First-principles data

PET-OMat-S (machine-learned potential) predicts that Pd4Ge (Cmmm) has a lowest optical phonon at the zone centre (negative if imaginary) of 96.08 cm⁻¹.

r2SCAN predicts that cubic zirconium trialuminide (at 12 GPa) has a lowest optical phonon at the zone centre (negative if imaginary) of 252.2 cm⁻¹.

rVV10 gives palladium diselenide (P21/c) (+1% biaxial strain in the (001) plane) a lowest optical phonon at the zone centre (negative if imaginary) of 61.02 cm⁻¹.

PET-MAD-S 1.6 (machine-learned potential) gives Co2CaSi2 (I4/mmm) (-2.4% biaxial strain in the (001) plane) a lowest optical phonon at the zone centre (negative if imaginary) of 220.2 cm⁻¹.

PBEsol gives Zr3Ta5N8 (Amm2) a lowest optical phonon at the zone centre (negative if imaginary) of 114.8 cm⁻¹.

r2SCAN gives chromium tetraboride (Immm) (+1.6% biaxial strain in the (001) plane, other dimensions held) a lowest optical phonon at the zone centre (negative if imaginary) of 344.1 cm⁻¹.

MACE-MPA-0 (machine-learned potential) predicts that rubidium tetrafluorozincate (I4/mmm) (on the lattice of Rb2CdF4) has a lowest optical phonon at the zone centre (negative if imaginary) of -39.22 cm⁻¹.

PET-MAD-S 1.6 (machine-learned potential) gives B2 CoAl (Pm-3m) (+2.4% shear strain between [110] and [001]) a lowest optical phonon at the zone centre (negative if imaginary) of 338.1 cm⁻¹.

MACE-MPA-0 (machine-learned potential) predicts that NaCs4NBr2 (R-3m) has a lowest optical phonon at the zone centre (negative if imaginary) of -28.53 cm⁻¹.

HSE06 gives In2Al2PAsSb2 (Fmm2) a lowest optical phonon at the zone centre (negative if imaginary) of 64.65 cm⁻¹.

PBEsol predicts that SnVZr (I4/mmm) has a lowest optical phonon at the zone centre (negative if imaginary) of 94.52 cm⁻¹.

rVV10 predicts that SOCl2 (P21/m) has a lowest optical phonon at the zone centre (negative if imaginary) of 42.50 cm⁻¹.

PET-MAD-S 1.6 (machine-learned potential) predicts that InGa2B2As5 (R3m) has a lowest optical phonon at the zone centre (negative if imaginary) of 45.18 cm⁻¹.

PET-OMAD-S (machine-learned potential) gives ZnLi2SiS4 (I-42m) a lowest optical phonon at the zone centre (negative if imaginary) of 105.0 cm⁻¹.

MACE-MPA-0 (machine-learned potential) predicts that Pd5SiAs (P4/mmm) has a lowest optical phonon at the zone centre (negative if imaginary) of 27.86 cm⁻¹.

r2SCAN gives Au3Fe (Pmmn) a lowest optical phonon at the zone centre (negative if imaginary) of 36.13 cm⁻¹.